{"formula": "Fe₃PtMn₂", "sg": "Cmmm", "case": "using the Fe₃PtPd₂ cell parameters", "xc": "PBEsol+DMFT", "largest lasting moment of a d shell in the paramagnet [μB]": 3.303, "largest instantaneous moment of a d shell [μB]": 3.543}
{"formula": "CsCl-type CoSi", "sg": "Pm3̄m", "case": "In_Co defect, 3.12% In-doped", "xc": "PBEsol+DMFT", "largest lasting moment of a d shell in the paramagnet [μB]": 0.266, "largest instantaneous moment of a d shell [μB]": 1.320}
{"formula": "Zr2VSe3Te3", "sg": "P3m1", "xc": "PBEsol+DMFT", "largest lasting moment of a d shell in the paramagnet [μB]": 1.415, "largest instantaneous moment of a d shell [μB]": 2.267, "mass enhancement of the quasiparticles": 2.284}
{"formula": "MnFe₃Zn₂Al₂", "sg": "Fmmm", "xc": "PBEsol+DMFT", "largest lasting moment of a d shell in the paramagnet [μB]": 2.930, "largest instantaneous moment of a d shell [μB]": 3.207}
{"formula": "La₅Nb₂O₁₂", "sg": "C2/m", "case": "+0.75% uniaxial deformation along [100]", "xc": "PBEsol+DMFT", "largest lasting moment of a d shell in the paramagnet [μB]": 0.208, "largest instantaneous moment of a d shell [μB]": 1.413, "mass enhancement of the quasiparticles": 1.346}
{"formula": "MoW", "sg": "P4/nmm", "xc": "PBEsol+DMFT", "largest lasting moment of a d shell in the paramagnet [μB]": 0.026, "largest instantaneous moment of a d shell [μB]": 1.731, "mass enhancement of the quasiparticles": 1.052}
{"formula": "RhPt3", "sg": "Pmmn", "xc": "PBEsol+DMFT", "largest lasting moment of a d shell in the paramagnet [μB]": 0.274, "largest instantaneous moment of a d shell [μB]": 1.313, "mass enhancement of the quasiparticles": 1.113}
{"formula": "SbVO₄", "sg": "I4₁md", "xc": "PBEsol+DMFT", "largest lasting moment of a d shell in the paramagnet [μB]": 1.944, "largest instantaneous moment of a d shell [μB]": 2.151}